Calculated properties

- NbCu₂ (space group P6/mmm): MACE-MPA-0 (machine-learned potential) unit cell volume 41.96 Å³, number of formula units Z 1
- KPaN₂ (space group R3̄m): DFT-r2SCAN unit cell volume (hexagonal axes, 12 atoms) 214.8 Å³
- Li₃As (space group P6₃/mmc): DFT-PBEsol unit cell volume (Z = 2) 127.9 Å³
- TaCoPtZn (space group I4̄m2): vdW-DF unit cell volume (Z = 2) 118.6 Å³, volume per atom 14.83 Å³
- Ba3V4Ag3 (space group Pmma): DFT-r2SCAN unit cell volume (Z = 4) 1073 Å³, volume per atom 26.83 Å³
- ordered MgS₀.₆Se₀.₄ (space group I4̄m2): DFT-PBEsol unit cell volume (20 atoms) 478.3 Å³
- WCoIr (space group Imma): DFT-r2SCAN (remark: doubtful) unit cell volume (12 atoms) 164.7 Å³
- TaWCo₆ (space group P6̄m2): DFT-PBEsol unit cell volume (8 atoms) 91.14 Å³
- Tl₃Ga₃Se₅Te (space group Cm): r²SCAN+rVV10 unit cell volume (Z = 2) 685.1 Å³, volume per atom 28.55 Å³
- EuGa₂Te₄ (space group Cccm): PBE+U unit cell volume 947.8 Å³, number of formula units Z 4, volume per atom 33.85 Å³
- NiPt (space group C2/m): DFT-r2SCAN unit cell volume 105.0 Å³, number of atoms in the cell 8, volume per atom 13.13 Å³
- TlSnF₃ (space group Pm3̄m): DFT-PBEsol unit cell volume (Z = 1) 99.31 Å³